DFT (r2SCAN) run on amorphous Mg70Ga20Zn10 (remark: a learned potential made the glass) finished: harmonic heat capacity (100 K) = 0.425 J/(g K), harmonic heat capacity (150 K) = 0.533 J/(g K), harmonic heat capacity (200 K) = 0.584 J/(g K), harmonic heat capacity (250 K) = 0.611 J/(g K), harmonic heat capacity (300 K) = 0.626 J/(g K), harmonic heat capacity (400 K) = 0.643 J/(g K)
HSE06 + spin-orbit coupling run on gallium arsenide (P42/mnm, No. 136) finished: undoped carriers of each sign (600 K) = 1.4e+14 per cm³, undoped carriers of each sign (900 K) = 1.6e+16 per cm³
r2SCAN+U run on Tl3NpI8 (C222, No. 21) finished: site moments (Np) = 3.20 μB
hybrid DFT (HSE06) run on Sc2Zr3N4 (P-3m1, No. 164) finished: calculated band gap = 0.00 eV
r2SCAN+rVV10 run on C5H11GdO8 (P21/m) finished: mean Bader basin volume (Gd) = 14.0 Å³, mean Bader basin volume (H) = 4.5 Å³, mean Bader basin volume (C) = 7.5 Å³, mean Bader basin volume (O) = 16.3 Å³
r2SCAN+rVV10 run on Ba5IrBr5 (C2/m, No. 12) finished: volume = 39.9 Å³ per atom
DFT (PBEsol) run on Cs2MgSi (Cmcm) finished: lowest optical phonon at the zone centre (negative if imaginary) = 34.82 cm⁻¹
r2SCAN+rVV10 run on Zn2MnTe3 (Cc, No. 9) finished: energy of formation = -0.53 eV per atom
r2SCAN+rVV10 run on La2CuTe4 (P21/m, No. 11) finished: states at the Fermi level = 0.11 per eV per atom
DFT (r2SCAN) run on Li2CdGeS4 (Pmn21) finished: field gradient Vzz (Li) = 0.037 ×10²¹ V/m², field gradient's asymmetry (Li) = 0.83, quadrupole coupling size (Li) = 0.036 MHz, highest NQR line (Li) = 0.020 MHz, field gradient Vzz (Cd) = 2.27 ×10²¹ V/m², field gradient's asymmetry (Cd) = 0.02
DFT (r2SCAN) run on Mg5Pd4Pt (P4/mmm, No. 123) finished: volume = 15.6 Å³ per atom
vdW-DF2 run on ordered CaHf0.5Zr0.5As2 (P2/m, No. 10), on the lattice of Ca2HfZrP4 finished: density of states within about 0.2 eV of the Fermi level = 0.129 states/eV per atom